Simulation summary

## cesium lithium antimonide CsLi2Sb in Pmmn
r2SCAN results
formation enthalpy: -0.71 eV per atom

## ordered Ta0.5Nb0.5Ni in P4/mmm
PET-OMat-S (machine-learned potential) results
formation enthalpy: -0.15 eV per atom

## Ba10Sb4O3 in I4/mmm
r²SCAN+rVV10 results
formation enthalpy: -1.81 eV per atom

## Co4B2S6O25 in P-1
r²SCAN+U results
formation enthalpy: -1.66 eV per atom

## barium thorium fluoride Ba3ThF10 in Cmcm
r2SCAN results
formation enthalpy: -4.30 eV per atom

## Ga2TeS2 in Cc
HSE06 results
formation enthalpy: -0.61 eV per atom

## Ti-Au-Al compound Ti2Au6Al in P42/mnm
r2SCAN results
formation enthalpy: -0.39 eV per atom

## SrO2 in P4332
r2SCAN results
formation enthalpy: -1.72 eV per atom
measured: SrO2 (tetragonal, I4/mmm): formation enthalpy = -2.214 eV/atom (298 K)